With r2SCAN meta-GGA, we obtain for LuY2Pt2 [P4/mbm] a magnetic moment of 0.00 μB/formula unit.
With r2SCAN+rVV10, we obtain for BaPdSbF [P4/nmm] a net moment of 0.00 μB/formula unit.
Calculations on NiPt [P2/m] with DFT (PBEsol) yield a magnetic moment of 0.99 μB per formula unit.
With PBE0, we obtain for CsFeO2 [I-42d] a M_tot per f.u. of 0.00 μB.
Calculations on InGa4N5 [I-4] with r2SCAN meta-GGA yield a magnetic moment per formula unit of 0.00 μB.
Calculations on Co8B3C [P422] with DFT-LDA (remark: another spin order may be lower) yield a magnetic moment of 5.91 μB/formula unit.
Calculations on BiRuAl2O6 [R3] with DFT (PBEsol) (remark: another spin order may be lower) yield a total spin moment of 1.0 μB per formula unit.
With r2SCAN+rVV10, we obtain for NaLiNbCl6 [P-31c] a net magnetic moment of 1.00 μB/formula unit.
With r2SCAN meta-GGA, we obtain for ZrNbMn2 [P4/mmm] (remark: other calculations of this phase find no net moment) a net magnetic moment of 0.56 μB/formula unit.
Calculations on Cs2ZnTiS4 [Fddd] with HSEsol yield a magnetic moment of 0.00 μB/formula unit.
With r2SCAN meta-GGA, we obtain for Mo2TiCrN4 [Imma] (remark: doubtful; another spin order may be lower) a total magnetic moment of 2.81 μB per formula unit.
With DFT (PBE), we obtain for Be10O7N2 [R3m] a total magnetic moment of 0.00 μB/formula unit.